Calculated properties

We ran r2SCAN on NdNi2Tb2 (#12) and found that its cell volume (20 atoms) is 464.6 Å³.